Simulation summary

- tetragonal Ti₃Ge (I-4): r2SCAN (remark: the magnetic order is undecided) magnetic moment per formula unit 0.00 μB
- cubic PtCa₃Sr (Pm-3m): r2SCAN net moment per formula unit 0.00 μB